ZnMnSnF6 (P-31c) by HSE06 hybrid DFT -> ε_inf 2.68, refraction index 1.64, birefringence Δn 0.004, sub-bandgap reflectance 0.058, electronic polarisability 11.2 Å³ per formula unit
Zr3SiO8 (I-42m) by HSE06 hybrid DFT -> ε_inf 4.35, refraction index 2.09, birefringence Δn 0.058, sub-bandgap reflectance 0.124, electronic polarisability 16.2 Å³ per formula unit
AgBiCr4O14 (I4) by HSE06 hybrid DFT -> ε_inf 4.37, refraction index 2.09, birefringence Δn 0.169, sub-bandgap reflectance 0.124, electronic polarisability 37.1 Å³ per formula unit
HoScS3 (Pnma) by HSE06 hybrid DFT -> ε_inf 6.72, refraction index 2.59, birefringence Δn 0.073, sub-bandgap reflectance 0.197, electronic polarisability 16.5 Å³ per formula unit
NbVO4 (C222_1) by HSE06 hybrid DFT -> ε_inf 5.10, refraction index 2.26, birefringence Δn 0.116, sub-bandgap reflectance 0.149, electronic polarisability 10.1 Å³ per formula unit
NiMnP2O7 (C2) by HSE06 hybrid DFT -> ε_inf 3.01, refraction index 1.74, birefringence Δn 0.022, sub-bandgap reflectance 0.072, electronic polarisability 11.5 Å³ per formula unit
ZnGeP2 (P-4m2) by r2SCAN meta-GGA -> ε_inf 11.1, ionic dielectric constant ε_ion 1.63, refraction index 3.33, birefringence Δn 0.041, sub-bandgap reflectance 0.289, electronic polarisability 14.6 Å³ per formula unit [experimental value: ZnGeP2 (I-42d): refractive index 3.14 (at 2300 nm), size of the birefringence 0.039 (single crystal, positive uniaxial); ZnGeP2 (chalcopyrite, I-42d): electronic permittivity 10.07]
AuBS2 (C2/c) by HSE06 hybrid DFT -> ε_inf 5.28, refraction index 2.30, birefringence Δn 0.548, sub-bandgap reflectance 0.155, electronic polarisability 11.6 Å³ per formula unit
C4H6ClLiN2 (Pca2_1) by r2SCAN and r2SCAN+rVV10 -> ε_inf 2.28, refraction index 1.51, birefringence Δn 0.143, sub-bandgap reflectance 0.041, electronic polarisability 12.2 Å³ per formula unit, largest ω_LO among the polar modes 3127 1/cm
Cu(BF4)F (P2_1/c) by HSE06, on the structure from r2SCAN -> ε_inf 1.95
SbO2F (Cc) by HSE06 hybrid DFT -> ε_inf 3.39, refraction index 1.84, birefringence Δn 0.114, sub-bandgap reflectance 0.088, electronic polarisability 5.31 Å³ per formula unit
normal spinel MgGa2O4 by r2SCAN meta-GGA -> ε_inf 3.43, ionic dielectric constant ε_ion 6.17, refraction index 1.85, birefringence Δn 0.000, sub-bandgap reflectance 0.089, electronic polarisability 7.75 Å³ per formula unit [experimental value: refractive index 1.88 (spinel, single crystal, at 600 nm, ellipsometry)]
Li5Al10Nb3V2N20 (P2_1) by r2SCAN meta-GGA -> ε_inf 5.54, lowest optical phonon frequency ω_opt(Γ) 49 1/cm, max. Gamma-point phonon frequency (incl. LO/TO splitting) 926 1/cm
Ba2EuTaO6 (R-3) by HSE06 hybrid DFT -> ε_inf 4.15, refraction index 2.04, birefringence Δn 0.016, sub-bandgap reflectance 0.117, electronic polarisability 18.9 Å³ per formula unit
MoOCl3 (P2_1/c) by r2SCAN+U+rVV10 and HSE06 -> ε_inf 3.39, ionic dielectric constant ε_ion 1.50, refraction index 1.84, birefringence Δn 0.172, sub-bandgap reflectance 0.088, electronic polarisability 12.1 Å³ per formula unit
SiO2 (I-42d) by r2SCAN meta-GGA -> ε_inf 2.15, ionic dielectric constant ε_ion 1.61, refraction index 1.47, birefringence Δn 0.003, sub-bandgap reflectance 0.036, electronic polarisability 2.96 Å³ per formula unit [experimental value: SiO2 (amorphous): refractive index 1.46 (glass); SiO2 (quartz (amethyst), P3121): size of the birefringence 0.009 (single crystal); SiO2 (α-quartz, P3121): electronic permittivity 2.4]
paraelectric SbSI (Pnma) by B3LYP (remark: it relaxed far from the starting structure) -> ε_inf 5.46 [experimental value: SbSI (phase not stated): electronic permittivity 10 (along c, 295 K)]
CaCo3(P2O7)2 (P2_1/c) by r2SCAN+U and HSE06 -> ε_inf 2.91, ionic dielectric constant ε_ion 5.35, refraction index 1.71, birefringence Δn 0.025, sub-bandgap reflectance 0.068, electronic polarisability 23.0 Å³ per formula unit
IrSi3As2 (P1) by r2SCAN meta-GGA -> ε_inf 17.1, ionic dielectric constant ε_ion 2.78, refraction index 4.13, birefringence Δn 0.289, sub-bandgap reflectance 0.373, electronic polarisability 21.8 Å³ per formula unit
TlAgTe (Pnma) by r2SCAN and r2SCAN+rVV10 -> ε_inf 15.3, ionic dielectric constant ε_ion 22.7, refraction index 3.91, birefringence Δn 0.328, sub-bandgap reflectance 0.351, electronic polarisability 16.4 Å³ per formula unit
Ba3Y(BO3)3 (R-3) by HSE06 hybrid DFT -> ε_inf 3.05, refraction index 1.75, birefringence Δn 0.018, sub-bandgap reflectance 0.074, electronic polarisability 22.3 Å³ per formula unit
LaMoO4 (P4/nbm) by HSE06 hybrid DFT -> ε_inf 4.49, refraction index 2.12, birefringence Δn 0.052, sub-bandgap reflectance 0.129, electronic polarisability 10.8 Å³ per formula unit
InMoO4 (Cmmm) by HSE06 hybrid DFT -> ε_inf 5.26, refraction index 2.29, birefringence Δn 0.377, sub-bandgap reflectance 0.154, electronic polarisability 10.1 Å³ per formula unit
Sr2Al6O11 (Pnnm) by r2SCAN meta-GGA -> ε_inf 2.89, lowest optical phonon frequency ω_opt(Γ) 51 1/cm, max. Gamma-point phonon frequency (incl. LO/TO splitting) 966 1/cm
La2O2Se (P-3m1) by r2SCAN meta-GGA -> ε_inf 5.16, ionic dielectric constant ε_ion 10.9, refraction index 2.27, birefringence Δn 0.032, sub-bandgap reflectance 0.151, electronic polarisability 14.4 Å³ per formula unit
Zn3BeS4 (I-42m) by r2SCAN meta-GGA -> ε_inf 5.33, ionic dielectric constant ε_ion 2.98, refraction index 2.31, birefringence Δn 0.007, sub-bandgap reflectance 0.156, electronic polarisability 20.5 Å³ per formula unit
VOBr (Pmmn) by HSE06 hybrid DFT -> ε_inf 4.32, refraction index 2.08, birefringence Δn 0.246, sub-bandgap reflectance 0.123, electronic polarisability 6.78 Å³ per formula unit
lanarkite-type Pb2O(SeO4) by HSE06 hybrid DFT -> ε_inf 3.90, refraction index 1.97, birefringence Δn 0.094, sub-bandgap reflectance 0.107, electronic polarisability 15.6 Å³ per formula unit
Sr2ZrF8 (I-42m) by r2SCAN meta-GGA (remark: has imaginary modes) -> ε_inf 2.23, refraction index 1.49, birefringence Δn 0.015, sub-bandgap reflectance 0.039, electronic polarisability 11.9 Å³ per formula unit, largest ω_LO among the polar modes 596 1/cm
RhSeF (P3m1) by r2SCAN and r2SCAN+rVV10 -> ε_inf 9.36, ionic dielectric constant ε_ion 6.00, refraction index 3.06, birefringence Δn 1.265, sub-bandgap reflectance 0.257, electronic polarisability 8.47 Å³ per formula unit
normal spinel Mg2SnO4 (Fd-3m) by HSE06 hybrid DFT -> ε_inf 3.36, refraction index 1.83, birefringence Δn 0.000, sub-bandgap reflectance 0.086, electronic polarisability 8.27 Å³ per formula unit
BaAl4O7 (C2/c) by HSE06 hybrid DFT -> ε_inf 2.64, refraction index 1.63, birefringence Δn 0.034, sub-bandgap reflectance 0.057, electronic polarisability 14.0 Å³ per formula unit